Simulation summary

TiFe4P2 in P42/mnm by r²SCAN -> volume of the conventional unit cell (14 atoms) 171.8 Å³, volume per atom 12.27 Å³
In₃GaP₃Sb in Amm2 by r²SCAN -> unit cell volume 423.3 Å³, number of formula units Z 2
IrBe4Al in F-43m by r²SCAN -> conventional cell volume (24 atoms) 226.1 Å³
CdHgZnTe₃ in P3m1 by r²SCAN -> unit-cell volume 197.3 Å³, number of formula units Z 1
KLuS2 in P-3m1 by CAM-B3LYP -> unit cell volume (4 atoms) 102.1 Å³, volume per atom 25.54 Å³
Ni₃AuIn₈ in Pm3̄m by PET-OMAD-S (machine-learned potential) -> volume of the conventional unit cell 241.9 Å³, number of atoms in the cell 12, volume per atom 20.16 Å³
CaRh in Pm3̄m by r²SCAN -> unit-cell volume (2 atoms) 39.00 Å³
CaPb₂Zr₃O₉ in Amm2 by MACE-MPA-0 (machine-learned potential) -> unit-cell volume 453.0 Å³, number of atoms in the cell 30
CoNi₂CuGa₆ in P3m1 by r²SCAN -> unit-cell volume (Z = 1) 138.0 Å³
WCrO₆ in P2₁ by PET-OMAD-S (machine-learned potential) -> conventional cell volume 207.9 Å³, number of formula units Z 2, volume per atom 12.99 Å³
Sr2GaTaO6 in P4/mcc by GGA-PBEsol -> unit cell volume (Z = 2) 245.2 Å³
PbSiBi₂ in R3m by vdW-DF-C09 -> unit cell volume (hexagonal axes, Z = 3) 388.0 Å³
CrBr₂ in C2/m by r2SCAN+rVV10 -> unit-cell volume (6 atoms) 158.6 Å³
RuNi₂Cu₅ in C2/m by r²SCAN -> conventional cell volume 186.2 Å³, number of formula units Z 2
Sc₂AgGa₂ in C2/m by MACE-MPA-0 (machine-learned potential) -> volume of the conventional unit cell 392.1 Å³, number of formula units Z 4
Al₃BNP₃ in Cm by GGA-PBEsol -> volume of the unit cell (16 atoms) 247.8 Å³, volume per atom 15.49 Å³
CeMn(PO₄)₂ in P3̄m1 by r2SCAN+U -> volume of the conventional unit cell (12 atoms) 154.4 Å³
NbSnSe₄ in P2/m by PBE+D3(BJ) -> unit cell volume 143.1 Å³, number of atoms in the cell 6
BeCu2SnS4 in I-42m by SevenNet-0 (machine-learned potential) -> conventional cell volume (16 atoms) 298.3 Å³
Na₃Sc₂NpSe₆ in C2/m by r²SCAN -> conventional cell volume 586.1 Å³, number of formula units Z 2
MgW₃O₉ in P3̄m1 by r²SCAN -> unit-cell volume (Z = 1) 168.2 Å³
BaCaGe2 in Pnma by r²SCAN -> unit-cell volume 467.0 Å³, number of atoms in the cell 16, volume per atom 29.19 Å³
YScRuAg in P4mm by vdW-DF2 -> unit-cell volume 86.18 Å³, number of formula units Z 1, volume per atom 21.55 Å³
Na₅Fe₂Cr₅O₁₂ in C2 by PBE+U -> cell volume V (48 atoms) 510.2 Å³
Ca₃TiO₅ in P4/nmm by r²SCAN -> unit cell volume 266.9 Å³, number of formula units Z 2
DyRu2BP in Cmcm by HISS -> cell volume 291.9 Å³, number of formula units Z 4
Ti₃Mo₅ in P4̄m2 by r²SCAN -> unit cell volume (Z = 1) 125.6 Å³, volume per atom 15.71 Å³
KGeTaO₅ in Pna2₁ by r²SCAN -> conventional cell volume 990.7 Å³, number of atoms in the cell 64, volume per atom 15.48 Å³
Na₂BaCdSb₂ in Pmc2₁ by GGA-PBEsol -> volume of the conventional unit cell (12 atoms) 364.7 Å³
mullite-type BiMn₂O₅ by rVV10 -> unit cell volume (32 atoms) 380.2 Å³, volume per atom 11.88 Å³
La₂FeTe₄ in Immm by r2SCAN+rVV10 -> volume of the unit cell 4495 Å³, number of atoms in the cell 154, volume per atom 29.19 Å³
YInSb2S8 in C2/m by HSE06+D3(BJ) -> volume of the conventional unit cell (Z = 2) 537.1 Å³, volume per atom 22.38 Å³